* MgFeAs (P4/nmm): r²SCAN volume 16.2 Å³ per atom
* CaSb2 (Pnma): r²SCAN+rVV10 volume 28.9 Å³ per atom
* In2AuBaGe (I4mm): r²SCAN volume 26.0 Å³ per atom
* NiOHF (R3m): r²SCAN+U+rVV10 volume 9.6 Å³ per atom
* Sc4AsTe3 (Cmmm): r²SCAN volume 24.3 Å³ per atom
* Sr3VSb3 (Cmme): r²SCAN volume 35.0 Å³ per atom
* Zn5Cu (Cmmm): r²SCAN volume 13.6 Å³ per atom
* ZnSc2S (Cmcm): PET-MAD-S 1.6 (machine-learned potential) volume 18.6 Å³ per atom
* CuCN (P6mm): rVV10 volume 15.6 Å³ per atom
* ordered GeSe0.25Te0.75 (Cm), -2.4% biaxial strain in the (001) plane: r²SCAN volume 26.2 Å³ per atom
* IrY3C4 (Immm): r²SCAN volume 13.9 Å³ per atom
* MoNb2ZrS8 (Pmm2): rVV10 volume 20.4 Å³ per atom